Calculated properties

AuSeO3 (P-1) was studied in r2SCAN+rVV10, where its total magnetic moment per formula unit equals 0.00 Bohr magnetons.

Au5Cu4Mn (P4/mmm) was studied in r²SCAN, where its total magnetic moment per formula unit equals 4.36 Bohr magnetons.

alpha-MnS (Fm-3m) was studied in GGA-PBE (remark: in its own antiferromagnetic order), where its total magnetic moment per formula unit equals 0.00 Bohr magnetons.

Within r2SCAN+rVV10, WZr2Se7 (P1) is found to have a total magnetic moment per formula unit of 0.00 Bohr magnetons.